{"formula": "Sc2Ca2Si2O", "sg": "I4/mmm, #139", "xc": "r2SCAN + SOC", "remark": "The undoped crystal's own electrons and holes change the coefficient by 10 μV/K or more up to 10²⁰ per cm³ at 300 K, up to 10²⁰ at 600 K and up to 10²¹ at 900 K, and the second set's often at heavier doping and lower temperature too. Those values, of which some even have their sign reversed, hang on the overlap, and on giving electrons and holes the same relaxation time. r2SCAN can close a real gap", "Seebeck coefficient along a at zero doping and T = 300 K [μV/K]": -40, "Seebeck coefficient along a at zero doping and T = 600 K [μV/K]": -41, "Seebeck coefficient along a at zero doping and T = 900 K [μV/K]": -30, "intrinsic c-axis thermopower at 300 K [μV/K]": 42, "intrinsic c-axis thermopower at 600 K [μV/K]": 69, "intrinsic c-axis thermopower at 900 K [μV/K]": 81}
{"formula": "Am2LaN3", "sg": "C2/m, #12", "xc": "DFT-HSE06", "calculated band-gap energy [eV]": 0.00}
{"formula": "wolframite-type NbScO4", "sg": "P2/c, #13", "case": "point defect F_O, Wyckoff site 4g, x = 0.28, y = 0.39, z = 0.06", "xc": "DFT-HSE06", "transition level ε(+1/0) measured from the VBM [eV]": 4.34, "donor ionization energy (+1/0) [eV]": 0.87}
{"formula": "V2Mg3O8", "sg": "Cmce, #64", "case": "absolute temperature 300 K", "xc": "DFT-r2SCAN", "3rd-order/2nd-order force ratio in percent for thermal displacements with classical statistics": 15, "4ph percentage of the scattering rate of heat-carrying modes": 4, "tunnelling contribution as a percentage of thermal conductivity": 6}
{"formula": "Sc3GeN2", "sg": "P63/mmc, #194", "case": "point defect C_N, site fraction 1/12", "xc": "DFT-PBEsol", "substitution energy E_sub [eV]": 2.85}
{"formula": "zircon VScO4", "xc": "DFT-r2SCAN", "shear modulus [GPa]": 47, "Young's modulus [GPa]": 129}
{"formula": "InAl5As3Bi3", "sg": "P3m1, #156", "xc": "DFT-HSE06", "remark": "doubtful: the gap is so narrow that the bands may be inverted", "me* [m0]": 0.04}
{"formula": "(0001) CoLa2Ba2Te2O12 surface", "sg": "R-3, #148", "case": "Ba-terminated, with 3 O beneath, from the bulk band edges", "xc": "r2SCAN+U", "surface electron affinity (EA) [eV]": 1.09}
{"formula": "CaBO3H", "sg": "P21, #4", "xc": "DFT-r2SCAN", "magnitude of CQ(H) [MHz]": 0.252, "highest NQR transition frequency for H [MHz]": 0.196, "principal component of the electric field gradient at the boron site [×10²¹ V/m²]": 2.64, "B quadrupolar asymmetry parameter ηQ": 0.44, "magnitude of CQ(B) [MHz]": 2.59, "highest NQR transition frequency for B [MHz]": 1.34}
{"formula": "scheelite-type CaSeO4", "case": "point defect S_O", "xc": "r2SCAN with HSE06 band edges", "number of unpaired electrons in the +4 charge state": 0.00, "number of unpaired electrons in the +3 charge state": 1, "number of unpaired electrons in the +2 charge state": 0.00, "number of unpaired electrons in the +1 charge state": 1, "number of unpaired electrons in the 0 charge state": 0.00}
{"formula": "SnPr2I2", "sg": "P-3m1, #164", "xc": "r2SCAN+rVV10", "remark": "4f levels left out", "calculated band-gap energy [eV]": 0.05}
{"formula": "VHfO3", "sg": "R3c, #161", "case": "temperature: 300", "xc": "Boltzmann equation in PET-OMat, on a structure that the potential relaxed and DFT didn't", "relative coherence contribution to the lattice thermal conductivity at 300 K (BTE, machine-learned potential) [%]": 1.00, "fractional four-phonon scattering rate Γ4/Γ_tot of heat-carrying phonons at 300 K from the Boltzmann transport equation (BTE) using an ML interatomic potential [%]": 4.0, "phonon mean free path at 50% cumulative lattice thermal conductivity at 300 K (BTE, machine-learning potential) [nm]": 87.8, "a-axis lattice thermal conductivity at 300 K (BTE, machine-learned potential) [W m-1 K-1]": 14.19, "lattice thermal conductivity κb at 300 K from BTE calculations with an ML potential [W m-1 K-1]": 14.19, "κL,c(300 K) from MLIP + phonon BTE [W m-1 K-1]": 17.08}
{"formula": "PtKH2Cl8", "sg": "P-1, #2", "xc": "r2SCAN+rVV10", "me* at 17° from a [m0]": 9.7, "electron effective mass m* along a direction tilted 18° from the reciprocal axis b* [m0]": 22}
{"formula": "Pt6TaSc", "sg": "P4/mmm, #123", "xc": "DFT-r2SCAN", "bulk resistivity times mean free path along the axis where the product is largest [×10⁻¹⁶ Ω m²]": 67.7}
{"formula": "LaTaN3", "sg": "Cm", "xc": "DFT-r2SCAN", "band center of the strongest IR absorption [cm-1]": 296, "IR intensity of the most intense mode [km/mol]": 2698, "infrared intensity sum [km/mol]": 9984, "maximum polar-mode LO frequency ωLO [cm-1]": 869}
{"formula": "FeSrSi2O6", "sg": "P-1, #2", "xc": "r2SCAN+U", "ΔHf [eV per atom]": -2.92}
{"formula": "Pt3Cs2Se4", "sg": "Fmmm, #69", "case": "absolute temperature 300 K", "xc": "r2SCAN+rVV10", "frequency below which phonons contribute 50% of κL [cm-1]": 36, "frequency below which phonons contribute 90% of κL [cm-1]": 89}
{"formula": "AuLaO", "sg": "P4/nmm, #129", "xc": "DFT-r2SCAN", "electron mass m* in the basal (ab) plane [m0]": 0.19, "electron mass parallel to the c-axis [m0]": 18}
{"formula": "amorphous In41Sn36Al23 oxide", "xc": "r2SCAN+rVV10", "remark": "a learned potential made the glass", "mass density (ρ) [g/cc]": 6.05}
{"formula": "AlInSb2", "sg": "P-4m2, #115", "xc": "DFT-r2SCAN", "Frohlich mass (hole) [m0]": 0.27, "Frohlich mass (electron) [m0]": 0.15}
{"formula": "Al2Te2O7", "sg": "C2/c, #15", "xc": "DFT-r2SCAN", "calculated density [g/cc]": 4.47}
{"formula": "Ga2RuY", "sg": "Pnma, #62", "xc": "DFT-r2SCAN", "calculated band-gap energy [eV]": 0.00}
{"formula": "Zn2Sc6CN", "sg": "Fm-3m, #225", "xc": "DFT-r2SCAN", "remark": "metallic, and in good metals electrons carry most of the heat", "Pugh ratio (K/G)": 1.66, "longitudinal sound velocity [km/s]": 6.88, "shear-wave speed cs [km/s]": 3.98, "average sound velocity [km/s]": 4.41, "Debye temp. [K]": 506, "minimum lattice thermal conductivity κ_min [W m-1 K-1]": 1.2}
{"formula": "InNiKF6", "sg": "P-31c, #163", "xc": "r2SCAN+U shifted to the HSE06 gap", "refractive index n (λ → ∞)": 1.43, "electronic part of the relative permittivity (εel)": 2.05, "refractive index at a wavelength of 589 nm": 1.44, "birefringence in the long-wavelength limit": 0.021, "birefringence at 589 nm": 0.022, "reciprocal dispersive power": 72}
{"formula": "La8Au2In", "sg": "C2/m", "xc": "DFT-r2SCAN", "ΔHf [eV per atom]": -0.39}
{"formula": "LuSbO4", "sg": "I41/amd, #141", "xc": "MACE-MPA-0+D3(BJ) (machine-learned potential)", "V/N [A^3/atom]": 14.1}
{"formula": "V5O10B2", "sg": "P21212, #18", "xc": "r2SCAN+U shifted to the HSE06 gap", "a-axis refractive index at 589 nm": 2.27, "index of refraction along b at a wavelength of 589 nm": 1.28, "refractive index n in the crystallographic c direction at λ = 589 nm": 2.17}
{"formula": "Zn2Ag9Ba3", "sg": "Immm, #71", "xc": "DFT-r2SCAN", "absorption cross section per particle volume (C_abs/V) for a small sphere immersed in water, 400 to 700 nm [μm²/μm³]": 30, "absorption cross section per particle volume (C_abs/V) for a small sphere immersed in water, 700 to 1350 nm [μm²/μm³]": 5.3}
{"formula": "Mo2BiRbO8", "sg": "P21/c, #14", "xc": "DFT-r2SCAN", "ΔHf [eV per atom]": -2.06}
{"formula": "Tl2NbOCl5", "sg": "I4mm", "xc": "r2SCAN+rVV10", "principal component of the electric field gradient at the oxygen site [×10²¹ V/m²]": -6.03, "O quadrupolar asymmetry parameter ηQ": 0.00, "magnitude of CQ(O) [MHz]": 3.73, "highest NQR transition frequency for O [MHz]": 1.12}
{"formula": "In4ZnP4Se", "sg": "R3m, #160", "xc": "DFT-HSE06", "calculated smallest direct gap [eV]": 1.363}
{"formula": "CsIn3F10", "sg": "Pmma", "xc": "DFT-r2SCAN", "mh* along c [m0]": 5.4, "hole effective mass along [010] [m0]": 14}